Simulation summary

Formula  Space group  Case  Method  Remark  Result  lab value
NiTe  P63/mmc  in the PdTe lattice  r²SCAN  doubtful  D(E) averaged from about 0.2 eV below to about 0.2 eV above EF 0.724 states/eV per atom  -
FeV2S4  C2/m  -  r²SCAN  -  ρ_calc 4.07 g/cc; decomposition energy (negative if stable) 22 meV/atom; E_coh 4.72 eV/atom; DOS at the Fermi level 0.21 per eV per atom  -
RbTlBi2O4  C2  -  r²SCAN  -  ρ_calc 7.40 g/cc; E_coh 3.58 eV/atom  -
rock-salt TaC  -  -  PBEsol  -  electron-phonon resistivity at 300 K 15.0 μΩ-cm  resistivity = 25 μΩ cm (cubic (A1))
ScTi3Fe8  P3m1  double counting: fixed, kelvin: 600  PBEsol+DMFT at 600 K with a fixed double counting  -  share of the density of states projected onto magnetic ions at the poorer gap edge in dynamical mean-field theory (0 if there is no gap or a wide band sets it) 0.0 %  -
TaSi2PN6  P-1  -  HSE06  -  calculated energy gap 2.75 eV  -
L12 Mg3Sn  -  -  r²SCAN  -  formation enthalpy -0.14 eV/atom  -
CsRbPb2I6  Fm-3m  -  HSEsol  -  formation enthalpy -1.05 eV/atom  -
SrCaNb2O6  Pmc21  -  r²SCAN  -  ρ_calc 5.37 g/cc; E_coh 6.44 eV/atom; DOS at the Fermi level 0.301 per eV per atom  -
LuAcS3  Pnma  gap: HSE06, wavelength: 589, thickness: 500  PBEsol with independent particles and HSE06's gap, where absorption reaches 1 per μm  1.43 eV above the gap  photon energy at α = 1 × 10⁴ cm⁻¹ 2.89 eV  -
Tl2HgSnS4  I-42m  -  r2SCAN+rVV10  -  ρ_calc 6.98 g/cc; E_coh 3.09 eV/atom  density = 6.876 g/cm³ (tetragonal, calculated from X-ray cell)
NbRh3  Pm-3m  no spin  r²SCAN  -  ρ_calc 11.54 g/cc; E_coh 6.26 eV/atom; DOS at the Fermi level 0.50 per eV per atom  -
Al3P2As  I-4m2  -  PBEsol  -  min. optical phonon freq. at Γ (imag. as negative) 101.5 cm-1; average high-frequency dielectric constant 8.716; lattice thermal conductivity (κxx + κyy + κzz)/3 at 300 K 42.15 W/mK; κ_lat ⊥ c at 300 K 47.80 W/mK; Tr(κL)/3 at 300 K with zero isotopic mass variance 42.15 W/mK; directionally averaged long-wavelength refractive index 2.952  -
Sr2SbF  Pmmn  -  r²SCAN  -  calculated energy gap 1.19 eV  -
Cs2MgTiS4  Fddd  -  PBE  -  ρ_calc 2.82 g/cc; E_coh 3.98 eV/atom  -
LiGaF3  P-31m  temperature: 300  r²SCAN  -  four-phonon scattering fraction for heat-carrying modes at 300 K from the Boltzmann transport equation with r2SCAN 10 %; phonon mean free path at 50% cumulative lattice thermal conductivity at 300 K (BTE, r2SCAN) 23.9 nm  -
Fe6CdGe6  P6/mmm  -  r²SCAN  -  maximum local magnetic moment 2.53 Bohr magnetons; spontaneous magnetization 0.00 T; spin polarization ratio at the Fermi energy (absolute value) 0.0 %; energy of the lowest non-ferromagnetic order relative to the ferromagnetic state -30.4 meV per magnetic atom  -
TlMgBr3  Pnma  -  r2SCAN+rVV10  -  ρ_calc 5.46 g/cc; decomposition energy (negative if stable) 36 meV/atom; E_coh 3.11 eV/atom  -
TiMoRu2P2  P21/m  -  PBEsol  -  ρ_calc 8.45 g/cc; DOS at the Fermi level 0.67 per eV per atom  -
NaPt2IO8  C2/m  -  r²SCAN  -  formation enthalpy -0.53 eV/atom  -
K2TeSe2  Cmc21  -  r2SCAN+rVV10  -  Brillouin figure (n⁷p²/ρv)_max 27448.6 10⁻⁹ m² s/kg; pressure dependence of the mean index of refraction d⟨n⟩/dP 166.42 10⁻³ per GPa; maximum stress-optic coefficient 125.54 per TPa; largest longitudinal-mode acousto-optic figure of merit 880.8 10⁻¹⁵ s³/kg  -
LiLu3O5  Cmcm  -  HSE06  -  calculated energy gap 4.76 eV  -
Mn2ThO6  P-31m  -  r²SCAN  -  ρ_calc 6.87 g/cc; decomposition energy (negative if stable) -18 meV/atom; E_coh 6.03 eV/atom  -
α-CuInSe2  -  at p = 0.5 GPa  PBE  -  calculated energy gap 0.00 eV  CuInSe2 (chalcopyrite, I-42d) at ambient pressure: band gap = 1.04 eV (300 K)